Simulation summary

crystal  symmetry  system  theory  remark  result
hafnium monosilicide (HfSi)  #63  -  DFT (LDA)  doubtful  mean carrier speed at the Fermi energy 5.377 10⁵ m/s
WMoIrAl  #47  -  DFT (LDA)  doubtful  mean carrier speed at the Fermi energy 3.894 10⁵ m/s
SrLiSn  #187  -  DFT (LDA)  doubtful  mean carrier speed at the Fermi energy 7.108 10⁵ m/s
ordered PbTe$_{0.5}$Se$_{0.5}$  #123  -  DFT (LDA)  doubtful  mean carrier speed at the Fermi energy 4.523 10⁵ m/s
Ca$_{2}$AgZn  #123  -  optB88-vdW  doubtful  mean carrier speed at the Fermi energy 4.849 10⁵ m/s
AgNi$_{2}$Ga  #123  -  HISS  doubtful  mean carrier speed at the Fermi energy 5.722 10⁵ m/s
YPd  #63  -  DFT (r2SCAN)  doubtful  mean carrier speed at the Fermi energy 4.761 10⁵ m/s
L12 Pt$_{3}$Ag  -  -  HSEsol  -  mean carrier speed at the Fermi energy 5.689 10⁵ m/s
indium bismuthide (InBi)  #129  biaxially strained by -3.6% in the (100) plane  DFT (PBEsol)  doubtful  mean carrier speed at the Fermi energy 6.605 10⁵ m/s; energy relative to the unstrained structure 11.18 meV/atom
Sr$_{2}$NiCu  #160  -  SCAN+rVV10  doubtful  mean carrier speed at the Fermi energy 4.002 10⁵ m/s